1. NiAgBi2 (P-3m1), (01-11) surface, no spin: r2SCAN+rVV10 surface energy 0.8 J/m²
2. Mg2Pd9As (P4/mmm): DFT-r2SCAN mean Bader basin volume (Mg) 5.4 Å³, mean Bader basin volume (Pd) 17.3 Å³, mean Bader basin volume (As) 15.1 Å³